First-principles data

Compound  Space group  Theory  Result
B2 RuTi  Pm-3m  r2SCAN  unit cell volume 28.93 Å³; number of formula units Z 1
trigonal F6LiSb  P312  PBE  conventional cell volume (Z = 1) 107.0 Å³
rhombohedral Ba2CaO3S3Zn3  R3  optPBE-vdW  unit-cell volume (hexagonal axes, Z = 3) 736.8 Å³
InGaScAlO6  Cm  PET-OMat-S (machine-learned potential)  unit cell volume 235.3 Å³; number of formula units Z 2; volume per atom 11.76 Å³